cubic sodium iodide (#225) | GGA-PBEsol | unit-cell volume (8 atoms): 263.2 Å³